Simulation summary

Tl2CrCl5 [#123]
functional: r2SCAN+U+rVV10
energy above hull: 53 meV/atom
density: 4.77 g/cm³
formation energy with spin-orbit coupling: -1.227 eV/atom